Within r2SCAN, BaB₂S₆ (Cmce) (remark: without LO-TO splitting) is found to have a maximum zone-center phonon frequency (no LO-TO splitting) of 721 cm-1.